Ni2ErB2 (No. 15), (101) slab, NiB-terminated, with Er beneath | r²SCAN | shift of the outer B atoms toward the vacuum, relative to the slab midplane -0.05 Å | shift of the outer Ni atoms toward the vacuum, relative to the slab midplane -0.08 Å
ThCr2Si2-type Ir2CeSi2 | r²SCAN | (ρλ)_max (worst transport axis) 39.7 ×10⁻¹⁶ Ω m²